Simulation summary

compound & symmetry & case & theory & result & experiment \\
\hline
strontium mercury telluride (Sr$_{2}$HgTe$_{2}$) & P4/nmm & - & r²SCAN+rVV10 & cell volume per atom 34.9 Å^3/atom & - \\
intermetallic Ag$_{2}$Zn$_{5}$ & C2/m & - & r²SCAN & real permittivity ε′ at 633 nm -22; imaginary part of the dielectric constant at a wavelength of 633 nm 22 & - \\
Fr2TlGdF6 & Fm-3m & - & r²SCAN & magnetic moment 0.70 μ_B/atom & - \\
TaReB & Ima2 & - & r²SCAN & ρ 16.77 g cm⁻³; E$_{hull}$ (compound itself excluded from the hull) 154 meV atom⁻¹; cohesive energy E$_{c}$ 7.72 eV/atom; total DOS at the Fermi energy 0.54 per eV per atom & - \\
Rb2HgSiSe4 & I-42m & - & HSE06+BSE & E$_{b}$^exc of the direct-exciton ground state 0.562 eV; first bright exciton energy E$_{X}$ 2.287 eV & - \\
zinc iron oxide (ZnFe$_{5}$O$_{8}$) & F$\bar{4}$3m & - & r²SCAN & J$_{s}$ 1.10 T; DOS spin polarization at E$_{F}$ -100 % & Zn0.5Fe2.5O4 (alloy, spinel, Fd-3m): saturation moment per atom = 0.829 μB \\
Y$_{4}$As$_{2}$PTe & P2/m & - & r²SCAN+rVV10 & reflectivity (450 nm) 35 %; reflectivity (550 nm) 32 %; reflectivity (633 nm) 29 %; reflectivity (650 nm) 29 % & - \\
PbCN$_{2}$ & Pnma & holes & HSE06 + SOC & thermopower at 900 K for a doping level of 1e+18 cm⁻³ 793 μV/K; thermopower at 900 K for a doping level of 1e+19 cm⁻³ 594 μV/K; thermopower at 900 K for a doping level of 1e+20 cm⁻³ 396 μV/K; thermopower at 900 K for a doping level of 1e+21 cm⁻³ 202 μV/K & - \\